DFT results

| Formula | Space group | Method | Result |
|---|---|---|---|
| SnGe2Si5 | Cm, No. 8 | GFN1-xTB (tight binding) | cell volume 377.9 Å³; number of formula units Z 2 |
| Hg5STe4 | I4/mmm, No. 139 | PET-OMat-S (machine-learned potential) | cell volume V 560.7 Å³; number of formula units Z 2 |
| Ag2Al | Cmcm, No. 63 | r2SCAN | cell volume (12 atoms) 197.3 Å³ |
| ordered In0.5Al0.5P0.5As0.5 | Pmm2, No. 25 | r²SCAN+D3(BJ) | cell volume V 191.1 Å³; number of atoms in the cell 8 |
| gamma-germanium monoselenide | - | r²SCAN+rVV10 | cell volume 189.8 Å³; number of formula units Z 4 |
| Na5WSbSe8 | C2, No. 5 | r²SCAN+rVV10 | unit cell volume 1649 Å³; number of formula units Z 4; volume per atom 27.49 Å³ |
| FeB-type LaSi | Pnma | PBEsol | unit cell volume (Z = 4) 198.2 Å³ |
| La2ZnAl3 | Fmmm, No. 69 | r2SCAN | cell volume V 1174 Å³; number of atoms in the cell 48 |
| CaGeO3 (calcium metagermanate) | R-3c, No. 167 | r2SCAN | unit cell volume (hexagonal axes, Z = 6) 310.8 Å³ |
| W2SeSO8 | Cm, No. 8 | r2SCAN | unit cell volume (24 atoms) 319.0 Å³ |
| AuCu2Bi3 | P-3m1, No. 164 | PW91 | cell volume V (12 atoms) 281.8 Å³ |
| Pt2GaPb2 | P-3m1, No. 164 | r2SCAN | volume of the unit cell (5 atoms) 116.1 Å³ |
| Cu3In2AlO6 | C2/m | SevenNet-0 (machine-learned potential) | unit cell volume (Z = 2) 310.2 Å³; volume per atom 12.93 Å³ |
| L12 TiPt3 | - | MEAM (force field) | unit-cell volume (Z = 1) 61.34 Å³; volume per atom 15.33 Å³ |
| ZnMnO3 | R-3 | r²SCAN+rVV10 | volume of the unit cell (hexagonal axes) 288.9 Å³; number of atoms in the cell 30; volume per atom 9.630 Å³ |
| CaMg2AsN | C2/m | LDA | volume of the unit cell 407.2 Å³; number of formula units Z 4; volume per atom 20.36 Å³ |
| fct CoPt | - | RPBE | cell volume V (2 atoms) 27.69 Å³; volume per atom 13.85 Å³ |
| LaHgPb | P63mc | LAK | unit cell volume (Z = 2) 191.9 Å³; volume per atom 31.98 Å³ |
| Hf2Ge2H | Amm2, No. 38 | r2SCAN | unit-cell volume (Z = 2) 149.3 Å³ |
| HfNbSn | I4/mmm | r²SCAN+rVV10 | unit-cell volume 248.0 Å³; number of formula units Z 4 |
| C4H6N6O5 | P21, No. 4 | r²SCAN+rVV10 | unit-cell volume 396.1 Å³; number of formula units Z 2; volume per atom 9.430 Å³ |
| grossite (CA2) | - | HSE06 | cell volume V (48 atoms) 597.1 Å³ |
| Ag2Cu2PF | P4mm | SevenNet-l3i5 (machine-learned potential) | unit-cell volume (6 atoms) 92.48 Å³ |
| NaZnBi6 | P21/m, No. 11 | r²SCAN+rVV10 | cell volume (16 atoms) 494.7 Å³ |
| AgSc2AsSe2 | I-4m2 | r2SCAN | volume of the conventional unit cell (Z = 2) 333.3 Å³ |
| Fe2Ir4Cu3 | C2/m | PET-OMat-S (machine-learned potential) | cell volume (Z = 2) 235.4 Å³ |
| Ta8Nb3 | C2/m, No. 12 | r2SCAN | unit-cell volume (22 atoms) 397.7 Å³ |
| FeCo2Sn3 | Pmma, No. 51 | r2SCAN | unit-cell volume 210.2 Å³; number of formula units Z 2; volume per atom 17.52 Å³ |
| LaSH | P4/nmm, No. 129 | SevenNet-0 (machine-learned potential) | unit cell volume (6 atoms) 110.1 Å³; volume per atom 18.35 Å³ |
| PuIn2 | Fd-3m | HSE06 | volume of the conventional unit cell 613.9 Å³; number of formula units Z 8 |
| Fe5Sn | Cmmm, No. 65 | PET-OMat-S (machine-learned potential) | unit cell volume 157.3 Å³; number of atoms in the cell 12; volume per atom 13.10 Å³ |
| KCu2IBr2 | P-4m2, No. 115 | r2SCAN | volume of the conventional unit cell 163.4 Å³; number of formula units Z 1 |